Calculations on LaSc4Te6 [Cmcm, #63] with r2SCAN+rVV10 yield an E_f of -1.49 eV atom⁻¹.
Calculations on NpO6SbTl [Imma, #74] with r2SCAN+U yield an energy above the convex hull of 43 meV atom⁻¹ and a density of 7.15 g/cm^3.
Calculations on Cl6In3K [P2_1/c, #14] with r2SCAN+rVV10 yield an energy above the convex hull of 29 meV atom⁻¹, a cohesive energy of the solid of 3.12 eV atom⁻¹ and a density of 3.42 g/cm^3.
Calculations on R-3m Ti5Al2C3(0001) on P63/mmc MoS2(0001) with r2SCAN+rVV10 with HSE06 band edges (remark: this method failed a lab check: a barrier's change between two metals on one substrate) yield an electron barrier height of 0.520 eV and a hole barrier height of 0.926 eV.
Calculations on BiCaIn [Cmcm, #63] with r2SCAN+rVV10 yield a Drude plasma frequency of 1.17 eV, a Fermi velocity v_F (rms) of 5.33 ×10⁵ m/s, a figure of merit ρ_0λ of 204 ×10⁻¹⁶ Ω m², a smallest intraband plasma frequency of 0.77 eV, a Drude plasma energy (maximum over directions) of 1.64 eV and a ρ_0λ along the best axis of 108 ×10⁻¹⁶ Ω m².
Calculations on H4Na2Ni [I4/mmm, #139] with DFT-r2SCAN yield a cell volume per atom of 11.9 Å^3/atom.
With DFT-r2SCAN, we obtain for O5Sc2Ti [Cmc2_1, #36] an average Bader volume per Sc atom of 8.6 Å3, an average Bader volume per Ti atom of 7.2 Å3 and an average Bader volume per O atom of 15.1 Å3.
With DFT-HSE06, we obtain for Ti5SnIn2O2 [I4/mmm] (remark: doubtful: the cell and its end members may not have kept one structure) a mixing energy relative to Ti3InO and Sn3InO in the Pm-3m structure of 30.45 meV atom⁻¹.